DFT results

According to r2SCAN+U, CsNiIrF$_{6}$ [Imma] has a mean Bader charge (Cs) of 0.95 e, a mean Bader charge (Ni) of 1.51 e, a mean Bader charge (Ir) of 1.74 e and a mean Bader charge (F) of -0.70 e. At the PET-OMat-S+D3(BJ) (machine-learned potential) level, CuCNSe [R3m] shows a formation energy of 0.29 eV/atom. At the r2SCAN level, Chevrel-phase LaMo$_{6}$Se$_{8}$ shows a density of 7.00 g/cm³, an energy above competing phases of -16 meV/atom, a cohesive energy of 4.76 eV/atom and a states at Fermi level of 0.51 per eV per atom. According to r2SCAN+rVV10, AgAlP$_{2}$S$_{6}$ [C2] (at 300 K) has a lattice thermal conductivity of 1.3 W/(m K), an isotopically pure lattice thermal conductivity of 1.3 W/(m K), a lattice thermal conductivity in 100 nm grains of 1.0 W/(m K), a lattice thermal diffusivity of 0.72 mm²/s, an isochoric heat capacity of 1.74 MJ/(m³ K) and a heat capacity weighted anharmonic linewidth percent of frequency of 6.1. According to HSE06, Sb on Te's site in Sc(TeO3)F [Pnna] has a transition level above valence band (+1/-1) of 1.59 eV and a transition level below conduction band (+1/-1) of 3.01 eV. According to r2SCAN, Pd5SnSe [P4/mmm] has an electrons per atom (filled shells, Se 4p) of 4.3 and a band centre from the Fermi level (filled shells, Se 4p) of -5.42 eV. At the r2SCAN level, a neutral Zn vacancy in kesterite Ag2ZnGeS4 [I-4] (Zn-rich) shows a formation energy of 3.49 eV. At the r2SCAN level, Sr$_{3}$Ga$_{3}$Ge$_{2}$NbO$_{14}$ [P321] shows an electrons per atom (filled shells, Ga 4s) of 0.5, a band centre from the valence band top (filled shells, Ga 4s) of -5.32 eV, an electrons per atom (filled shells, Ga 4p) of 0.7, a band centre from the valence band top (filled shells, Ga 4p) of -3.13 eV, an electrons per atom (filled shells, Ge 4s) of 0.6 and a band centre from the valence band top (filled shells, Ge 4s) of -6.54 eV.